| Formula | Symmetry | Case | Theory | Remark | Result |
|---|---|---|---|---|---|
| Pd5Sc4La | P4/mmm, tetragonal | - | r2SCAN | - | energy above hull 18 meV/atom; cohesive energy 4.93 eV/atom; states at Fermi level 0.52 per eV per atom; unenhanced Sommerfeld coefficient 12.3 mJ/(mol K²); density 7.43 g/cm³ |
| Y2Pd3GaSi4 | P-4m2 | - | r2SCAN | - | energy above hull 33 meV/atom; cohesive energy 5.02 eV/atom; states at Fermi level 0.29 per eV per atom; unenhanced Sommerfeld coefficient 6.8 mJ/(mol K²); density 6.58 g/cm³ |
| HfNp2K3S6 | C2/m, monoclinic | - | r2SCAN+rVV10 | - | energy above hull 29 meV/atom; cohesive energy 4.99 eV/atom; states at Fermi level 0.34 per eV per atom; unenhanced Sommerfeld coefficient 9.6 mJ/(mol K²); density 5.34 g/cm³; formation energy with spin-orbit coupling -1.813 eV/atom |
| SnAuCo2 | P4/mmm, tetragonal | -1% biaxial strain in the (100) plane | PBEsol+DMFT | - | electronic heat capacity coefficient γ 33.748 mJ/(mol K²) |
| Zr3SeS5 | Pnma, orthorhombic | - | a learned potential, harmonic, at constant volume, on a structure that the potential relaxed and DFT didn't | - | harmonic heat capacity at 298 K by a learned potential 204.3 J/(mol K) |
| Co55Zr18Sc5B22 glass | - | - | r2SCAN | a learned potential made the glass | vibrational entropy at 300 K 3.18 k_B per atom; zero-point energy 47.1 meV/atom |
| Ga4BaO7 | P6_3/m, hexagonal | - | r2SCAN | - | volume at 300 K 12.89 Å³/atom; density at 300 K 5.67 g/cm³; static bulk modulus 150 GPa; bulk modulus at 0 K 146 GPa; bulk modulus at 300 K 145 GPa; heat capacity at constant pressure at 300 K 232 J/(mol K) |
| beta′-RuNb | - | - | PBEsol+DMFT | - | electronic heat capacity coefficient γ 6.524 mJ/(mol K²) |
| Pd2RhY6 | Immm, orthorhombic | - | r2SCAN | - | energy above hull 63 meV/atom; cohesive energy 4.84 eV/atom; states at Fermi level 0.73 per eV per atom; unenhanced Sommerfeld coefficient 15.48 mJ/(mol K²); density 6.24 g/cm³ |
| CaLi2GeO4 | I-42m, tetragonal | - | r2SCAN | - | vibrational entropy (50 K) 5.6 J/(mol K); vibrational entropy (100 K) 26.4 J/(mol K); vibrational entropy (200 K) 81.6 J/(mol K); vibrational entropy (298 K) 133.6 J/(mol K); vibrational entropy (600 K) 250.4 J/(mol K); vibrational entropy (1000 K) 346.4 J/(mol K) |
| Ti7MoN8 | Fm-3m | - | r2SCAN | - | energy above hull 29 meV/atom; cohesive energy 6.53 eV/atom; states at Fermi level 0.40 per eV per atom; unenhanced Sommerfeld coefficient 15.2 mJ/(mol K²); density 5.91 g/cm³ |
| ordered MgSn0.5Si0.5P2 | I-4, tetragonal | - | r2SCAN | - | mean linear thermal expansion coefficient at 300 K 3.896 10⁻⁶/K; mean Grüneisen parameter at 300 K 0.532; heat capacity at constant pressure at 300 K 85.76 J/(mol K); entropy at 298.15 K 98.92 J/(mol K) |
| BaFeAm2S5 | I4/mcm | - | r2SCAN | - | energy above hull 8 meV/atom; cohesive energy 4.72 eV/atom; states at Fermi level 0.83 per eV per atom; unenhanced Sommerfeld coefficient 17.55 mJ/(mol K²); density 6.75 g/cm³; formation energy with spin-orbit coupling -1.846 eV/atom |
| Be3Mn5Si7 | Fmm2, orthorhombic | double counting: fixed, bands: r2scan, kelvin: 600 | r2SCAN+DMFT at 600 K with a fixed double counting | - | magnetic ions' share of the states at the poorer edge of the gap by DMFT, taken as 0 if there is no gap or a wide band sets it 0.00 %; electronic heat capacity coefficient by DMFT 26 mJ/(mol K²) |
| Y2PtCu | Fm-3m | - | r2SCAN | - | lowest optical phonon at the zone centre (negative if imaginary) 64.25 cm⁻¹; mean linear thermal expansion coefficient at 300 K 12.32 10⁻⁶/K; mean Grüneisen parameter at 300 K 1.854; heat capacity at constant pressure at 300 K 101.00 J/(mol K); entropy at 298.15 K 180.80 J/(mol K) |
| La3Cu2AmO8 | P4mm | - | r2SCAN+U | - | energy above hull 27 meV/atom; states at Fermi level 0.32 per eV per atom; unenhanced Sommerfeld coefficient 10.5 mJ/(mol K²); density 7.74 g/cm³; formation energy with spin-orbit coupling -2.894 eV/atom |
| AlPd3Ba3 | Cmcm, orthorhombic | - | r2SCAN | - | energy above hull 52 meV/atom; cohesive energy 3.72 eV/atom; states at Fermi level 0.61 per eV per atom; unenhanced Sommerfeld coefficient 10.08 mJ/(mol K²); density 6.35 g/cm³ |
| Mg4SnSi | R-3m | - | r2SCAN | - | isochoric heat capacity (50 K) 29.4 J/(mol K); isochoric heat capacity (100 K) 81.6 J/(mol K); isochoric heat capacity (200 K) 125.4 J/(mol K); isochoric heat capacity (298 K) 138.0 J/(mol K); isochoric heat capacity (600 K) 146.4 J/(mol K); isochoric heat capacity (1000 K) 148.8 J/(mol K) |
| Ti2Zr3HfN6 | P-3m1, trigonal | - | PBEsol+DMFT | - | electronic heat capacity coefficient γ 9.04 mJ/(mol K²) |
| Zn2CoTi | Pmmn, orthorhombic | - | r2SCAN | - | cohesive energy 3.29 eV/atom; states at Fermi level 0.41 per eV per atom; unenhanced Sommerfeld coefficient 3.88 mJ/(mol K²); density 7.41 g/cm³ |
| GaSc6P2 | Immm, orthorhombic | - | r2SCAN | - | energy above hull 59 meV/atom; cohesive energy 4.67 eV/atom; states at Fermi level 0.63 per eV per atom; unenhanced Sommerfeld coefficient 13.32 mJ/(mol K²); density 3.74 g/cm³ |
| Ba3SiBr2 | Immm, orthorhombic | - | r2SCAN+rVV10 | - | energy above hull 0.0 meV/atom; cohesive energy 3.93 eV/atom; states at Fermi level 0.10 per eV per atom; unenhanced Sommerfeld coefficient 1.50 mJ/(mol K²); density 4.32 g/cm³ |
| Co78Hf14Nb8 glass | - | - | r2SCAN | a learned potential made the glass | vibrational entropy at 300 K 3.94 k_B per atom; zero-point energy 32.5 meV/atom |
| Pd2Pt | Cmcm, orthorhombic | - | PBEsol+DMFT | - | electronic heat capacity coefficient γ 14.568 mJ/(mol K²) |
| In3CuNi2 | P-3m1, trigonal | - | PBEsol+DMFT | - | electronic heat capacity coefficient γ 5.262 mJ/(mol K²) |
| C15 Rh2Ca | - | - | r2SCAN | - | vibrational entropy (50 K) 10.5 J/(mol K); vibrational entropy (100 K) 37.2 J/(mol K); vibrational entropy (200 K) 79.2 J/(mol K); vibrational entropy (298 K) 107.1 J/(mol K); vibrational entropy (600 K) 158.1 J/(mol K); vibrational entropy (1000 K) 195.9 J/(mol K) |
| PdCo6Ti5 | Cmmm, orthorhombic | - | r2SCAN | - | energy above hull 54 meV/atom; cohesive energy 4.99 eV/atom; states at Fermi level 0.52 per eV per atom; unenhanced Sommerfeld coefficient 14.6 mJ/(mol K²); density 7.38 g/cm³ |
| Ca4Pd3 | C2/m | - | r2SCAN | - | energy above hull 60 meV/atom; cohesive energy 3.52 eV/atom; states at Fermi level 0.49 per eV per atom; unenhanced Sommerfeld coefficient 8.05 mJ/(mol K²); density 4.36 g/cm³ |
| La5IrIn | P4/mmm | - | r2SCAN | - | energy above hull 65 meV/atom; cohesive energy 4.64 eV/atom; states at Fermi level 1.10 per eV per atom; unenhanced Sommerfeld coefficient 18.20 mJ/(mol K²); density 7.61 g/cm³; formation energy with spin-orbit coupling -0.465 eV/atom |
| InTa3N6 | Ia-3 | - | PET-MAD, harmonic, on a structure that the potential relaxed and DFT didn't | - | ratio of the lowest phonon gap's upper edge to its lower (1 if there is no gap) by a learned potential 1.06; zero-point energy by a learned potential 69.7 meV per atom; vibrational entropy at 298 K by a learned potential 197 J/(mol K) |
| BiSb3Te6 | Cm, monoclinic | - | r2SCAN+rVV10 | - | vibrational entropy (50 K) 105 J/(mol K); vibrational entropy (100 K) 236 J/(mol K); vibrational entropy (200 K) 396 J/(mol K); vibrational entropy (298 K) 493 J/(mol K); vibrational entropy (600 K) 666 J/(mol K); vibrational entropy (1000 K) 793 J/(mol K) |
| NiPt2Ta | F222, orthorhombic | - | PBEsol+DMFT | - | electronic heat capacity coefficient γ 3.448 mJ/(mol K²) |